First-principles data

When Cu₆TaVSe₈ in P4̄m2, #115 is calculated with r²SCAN, the unit cell volume is 355.8 Å³ and the number of atoms in the cell is 16.
When SrZrPd₂ in P4/mmm, #123 is calculated with PBEsol, the unit cell volume is 85.65 Å³ and the number of atoms in the cell is 4.
We ran r2SCAN+U on Na₂CaPuF₈ in I4̄m2, #119 and found that its unit cell volume (24 atoms) is 321.4 Å³.
When bismuth tantalate in Cmmm, #65 is calculated with PBEsol, the unit cell volume is 169.3 Å³ and the number of atoms in the cell is 12.